fluorite-type CoSi2 (Fm-3m): calculated and measured properties

C12. Calculations give 171.6 GPa with SevenNet-l3i5 (machine-learned potential), 135.1 GPa with SOGGA11, 160.8 GPa with DFT (PBEsol), 139.9 GPa with PET-OMat-S (machine-learned potential), 153.7 GPa with vdW-DF-cx, 167.5 GPa with SCAN, 145.8 GPa with CHGNet 0.3.0 (machine-learned potential), 152.8 GPa with PET-OMAD-S (machine-learned potential), 149.6 GPa with DFT (PBE), 138.6 GPa with PW91, 166.5 GPa with DFT-LDA, 138.4 GPa with revPBE, 136.8 GPa with optB88-vdW and 161.6 GPa with r2SCAN meta-GGA. In the lab it is 138 GPa (single crystal, 298 K, ultrasonic).

Entropy at 300 K. Calculations give 59.34 J/(K mol CoSi2) with PET-OMAD-S (machine-learned potential), 59.43 J/(K mol CoSi2) with r2SCAN meta-GGA and 60.75 J/(K mol CoSi2) with DFT (PBEsol). Measurements give 15.3 cal/(mol K) (standard entropy, CaF2 type, 298 K).

C11. Calculations give 216.8 GPa with GFN1-xTB (tight binding), 202.6 GPa with SevenNet-l3i5 (machine-learned potential), 219.8 GPa with PET-MAD-S 1.6 (machine-learned potential), 259.1 GPa with WC, 196.1 GPa with CHGNet 0.3.0 (machine-learned potential), 236.9 GPa with DFT (PBE), 240.9 GPa with MACE-MPA-0 (machine-learned potential), 255.3 GPa with vdW-DF-cx, 253.9 GPa with SCAN, 270 GPa with r2SCAN meta-GGA, 160.4 GPa with SevenNet-0 (machine-learned potential), 217.7 GPa with optB88-vdW, 262.3 GPa with DFT (PBEsol) and 274.3 GPa with DFT-LDA. Measurements give 225 GPa (single crystal, 298 K, ultrasonic).